Compound	Symmetry	Functional	Result
AuPS2	Pm	DFT-LDA	volume of the unit cell 82.19 Å³; number of formula units Z 1
Co4Pt2Ni2Al3Si	Fmm2	DFT (PBEsol)	unit cell volume (48 atoms) 650.6 Å³
CaZr4Zn5	P4/mmm	vdW-DF-C09	cell volume 186.0 Å³; number of formula units Z 1
Pd5S2	No. 15	r²SCAN+rVV10	volume of the unit cell 420.0 Å³; number of atoms in the cell 28
La2ScSn2	No. 71	r2SCAN meta-GGA	unit cell volume 307.7 Å³; number of formula units Z 2
ordered Sn0.25Si0.75	No. 51	GFN1-xTB (tight binding)	cell volume 194.4 Å³; number of atoms in the cell 8
LaPd2Sb2	P4/nmm	PET-OMat-S (machine-learned potential)	conventional cell volume 232.8 Å³; number of atoms in the cell 10
WReS2Se2	No. 160	PBE+D3(BJ)	cell volume (hexagonal axes) 329.3 Å³; number of atoms in the cell 18
Ta	Fm-3m	EAM (force field)	unit-cell volume 73.30 Å³; number of atoms in the cell 4; volume per atom 18.32 Å³
Cs2In2Br5Cl	No. 107	r²SCAN+rVV10	conventional cell volume 724.4 Å³; number of atoms in the cell 20; volume per atom 36.22 Å³
CoCr2SnO6	No. 146	DFT (PBEsol)	unit cell volume (hexagonal axes, 30 atoms) 307.4 Å³
CaLaIrCo	No. 38	PET-OMat-S (machine-learned potential)	unit cell volume 192.5 Å³; number of atoms in the cell 8; volume per atom 24.06 Å³
MgAs2	Pna21	DFT (PBEsol)	unit cell volume 321.0 Å³; number of formula units Z 4; volume per atom 26.75 Å³
Co2CrSbO6	No. 146	r²SCAN+U	unit cell volume (hexagonal axes, 30 atoms) 321.0 Å³; volume per atom 10.70 Å³
Rb2TeBr3Cl3	Cm	BLYP	conventional cell volume (18 atoms) 711.5 Å³
bismuth sulphide	No. 166	rev-vdW-DF2	conventional cell volume (hexagonal axes, 15 atoms) 391.1 Å³
C4N5S3	No. 2	rVV10	unit-cell volume (24 atoms) 325.2 Å³; volume per atom 13.55 Å³
CdI2-type zirconium(IV) telluride	-	r²SCAN+D4	conventional cell volume (Z = 1) 94.59 Å³
PbHg2S2Se	No. 36	HSE06 hybrid DFT	cell volume 716.4 Å³; number of atoms in the cell 24
Lu2MgNiCd	Amm2	r2SCAN meta-GGA	unit cell volume 434.6 Å³; number of formula units Z 4; volume per atom 21.73 Å³
Ir5Sn7	No. 107	r2SCAN meta-GGA	volume of the conventional unit cell (Z = 2) 478.6 Å³
germanium-IV	-	GFN1-xTB (tight binding)	unit cell volume (16 atoms) 361.1 Å³
CaPdGa2Sn	I4mm	DFT-LDA	unit-cell volume (Z = 2) 201.1 Å³
orthorhombic PtSi	Pnma	DFT (PBE)	unit cell volume 123.1 Å³; number of atoms in the cell 8; volume per atom 15.38 Å³
gallium mononitride	No. 194	DFT (PBE)	volume of the unit cell (Z = 2) 39.97 Å³
Ta3Rh4Pd	No. 51	r2SCAN meta-GGA	volume of the conventional unit cell 243.0 Å³; number of formula units Z 2
SnGeSi2O8	P2/m	DFT (PBEsol)	volume of the conventional unit cell 111.3 Å³; number of formula units Z 1
BaMg2Sb2O8	No. 148	r2SCAN meta-GGA	unit-cell volume (hexagonal axes) 556.2 Å³; number of formula units Z 3; volume per atom 14.26 Å³
DyAuIn	No. 189	r2SCAN meta-GGA	cell volume 203.4 Å³; number of atoms in the cell 9
Sr2ZnS3	No. 62	r2SCAN meta-GGA	volume of the conventional unit cell (Z = 4) 567.6 Å³; volume per atom 23.65 Å³
MgLaPd2Al	No. 119	r2SCAN meta-GGA	cell volume V (Z = 2) 205.8 Å³
vacancy-ordered double perovskite rubidium hexabromostannate(IV)	No. 225	PET-OMat-S (machine-learned potential)	cell volume 1342 Å³; number of formula units Z 4